Simulation summary

Br2Na3Ni5O10 (P1) by r²SCAN+U => density 3.83 g/cm³
Br4Cs3LaO (Immm) by r2SCAN => density 4.56 g/cm³, energy above competing phases 26 meV/atom, cohesive energy 3.99 eV/atom
Th-Ru-Pt-Pb compound Th2RuPtPb (Pmc21) by r2SCAN => density 13.45 g/cm³, energy above competing phases 21 meV/atom, cohesive energy 6.15 eV/atom, states at Fermi level 0.59 per eV per atom
cubic Li3Bi (Fm-3m) by r2SCAN => density 5.07 g/cm³, energy above competing phases 7 meV/atom, cohesive energy 2.38 eV/atom; vs measured: density 5.03 g/cm³ (X-ray density)
Fe2GeO5 (I41/amd) by r²SCAN+U => density 4.54 g/cm³, energy above competing phases 77 meV/atom
strontium gallium chloride SrGa2Cl8 (I-4) by r²SCAN+rVV10 => density 2.91 g/cm³, energy above competing phases 17 meV/atom, cohesive energy 3.50 eV/atom
ClOY (R-3m) by r²SCAN+rVV10 => density 4.05 g/cm³, energy above competing phases -106 meV/atom, cohesive energy 6.34 eV/atom
Ba3SiO3 (P4/nbm) by r2SCAN => density 5.31 g/cm³, cohesive energy 5.26 eV/atom
As12P2Sr3 (P21/c) by r²SCAN+rVV10 => density 4.66 g/cm³, cohesive energy 3.42 eV/atom
Mg4N2Te (Fd-3m) by PBE => density 3.46 g/cm³, energy above competing phases 134 meV/atom, cohesive energy 3.35 eV/atom
CNRbS (R3m) by r²SCAN+rVV10 => density 2.53 g/cm³, energy above competing phases 87 meV/atom, cohesive energy 4.58 eV/atom
MnP-type MoAs (Pnma) by r2SCAN => density 8.72 g/cm³, energy above competing phases 44 meV/atom, cohesive energy 4.52 eV/atom, states at Fermi level 0.51 per eV per atom
Mn7O6Cl2 (P2) by r²SCAN+U => density 3.85 g/cm³, energy above competing phases 85 meV/atom
Ba2ISb (R-3m) by PBE => density 4.64 g/cm³, energy above competing phases -44 meV/atom, cohesive energy 3.37 eV/atom
IrAsS (Pca21) by PBE => density 9.96 g/cm³, energy above competing phases -139 meV/atom, cohesive energy 5.03 eV/atom; vs measured: IrAsS (pyrite-type derivative): density 10.23 g/cm³ (298 K, X-ray density)
Sr2NI (R-3m) by r²SCAN+rVV10 => density 4.94 g/cm³, energy above competing phases -82 meV/atom, cohesive energy 3.88 eV/atom
lanthanum copper silicide LaCu2Si2 (I4/mmm) by PBEsol => density 6.457 g/cm³, mean distance to the nearest neighbour 2.550 Å, lattice constant a 4.102 Å, lattice constant c 9.849 Å, mean distance from the La site to its 16 nearest neighbours 3.174 Å; vs measured: a = 4.152, c = 9.932 Å (ThCr2Si2 type, powder, 300 K, X-ray diffraction)
Cs2P4S11 (P1) by r²SCAN+rVV10 => density 2.80 g/cm³, energy above competing phases 33 meV/atom, cohesive energy 3.47 eV/atom
Ca7SCl12 (R-3) by r2SCAN => density 2.10 g/cm³, energy above competing phases 26 meV/atom, cohesive energy 4.34 eV/atom
TaIrB (Pnma) by PBE => density 16.60 g/cm³, cohesive energy 7.81 eV/atom, states at Fermi level 0.42 per eV per atom
NpSbTe (P4/nmm) by r²SCAN+rVV10 => density 9.32 g/cm³
barium cobalt aluminum silicide BaCoAl4Si2 (P4/mmm) by r2SCAN => density 4.09 g/cm³, energy above competing phases 62 meV/atom, cohesive energy 4.15 eV/atom, states at Fermi level 0.28 per eV per atom
rubidium titanium tantalum telluride Rb2TiTaTe6 (P-3m1) by r2SCAN => density 5.53 g/cm³, cohesive energy 3.57 eV/atom, states at Fermi level 0.55 per eV per atom
ZrPt (Cmcm), no spin by r2SCAN => density 12.42 g/cm³, cohesive energy 6.89 eV/atom, states at Fermi level 0.378 per eV per atom